Computed values

Calculations on LaGeI (space group P-3m1) with r2SCAN+rVV10 (remark: metallic, and in good metals electrons carry most of the heat) yield a Pugh ratio (K/G) of 2.48, a vl of 2.73 km/s, a transverse sound velocity of 1.40 km/s, an average acoustic velocity of 1.57 km/s, a θD of 146 K and a κph,min of 0.30 W m-1 K-1.
Calculations on Sr2MnSn2O8 (space group C2/m) with r2SCAN+U yield a Pugh ratio (K/G) of 2.34, a vl of 5.79 km/s, a transverse sound velocity of 3.02 km/s, an average acoustic velocity of 3.38 km/s, a θD of 418 K and a κph,min of 1.1 W m-1 K-1.
Calculations on Mg2SnVO6 (space group P1) with r2SCAN+U yield a Pugh ratio (K/G) of 1.87, a vl of 7.89 km/s, a transverse sound velocity of 4.41 km/s, an average acoustic velocity of 4.91 km/s, a θD of 667 K and a κph,min of 1.9 W m-1 K-1.
Calculations on MgOs3B4 (space group Cmcm) with r2SCAN meta-GGA (remark: metallic, and in good metals electrons carry most of the heat) yield a Pugh ratio (K/G) of 1.75, a vl of 6.36 km/s, a transverse sound velocity of 3.62 km/s, an average acoustic velocity of 4.02 km/s, a θD of 547 K and a κph,min of 1.6 W m-1 K-1.
With r2SCAN meta-GGA, we obtain for CaIrGaSn (space group Amm2) (remark: metallic, and in good metals electrons carry most of the heat) a Pugh ratio (K/G) of 1.93, a vl of 3.89 km/s, a transverse sound velocity of 2.16 km/s, an average acoustic velocity of 2.40 km/s, a θD of 260 K and a κph,min of 0.60 W m-1 K-1.